{"formula": "Mg5In5Ga2", "sg": "C2/m", "xc": "r2SCAN", "field gradient Vzz (Ga) [×10²¹ V/m²]": -1.79, "field gradient's asymmetry (Ga)": 0.29, "quadrupole coupling size (Ga) [MHz]": 7.42, "highest NQR line (Ga) [MHz]": 3.76}
{"formula": "C24H32N2NiO10", "sg": "P-1", "xc": "r2SCAN+rVV10", "field gradient Vzz (N) [×10²¹ V/m²]": -6.87, "field gradient's asymmetry (N)": 0.13, "quadrupole coupling size (N) [MHz]": 3.39, "highest NQR line (N) [MHz]": 2.66, "field gradient Vzz (Ni) [×10²¹ V/m²]": -2.13, "field gradient's asymmetry (Ni)": 0.77}
{"formula": "Ta2NbW", "sg": "P4/mmm", "xc": "r2SCAN", "field gradient Vzz (Ta) [×10²¹ V/m²]": 1.58, "field gradient's asymmetry (Ta)": 0.00, "quadrupole coupling size (Ta) [MHz]": 121, "highest NQR line (Ta) [MHz]": 26.0, "field gradient Vzz (Nb) [×10²¹ V/m²]": -0.45, "field gradient's asymmetry (Nb)": 0.00}
{"formula": "LaMg10Zn2", "sg": "Fmmm", "xc": "r2SCAN", "field gradient Vzz (La) [×10²¹ V/m²]": -2.16, "field gradient's asymmetry (La)": 0.68, "quadrupole coupling size (La) [MHz]": 10.7, "highest NQR line (La) [MHz]": 2.19, "field gradient Vzz (Zn) [×10²¹ V/m²]": -1.72, "field gradient's asymmetry (Zn)": 0.06}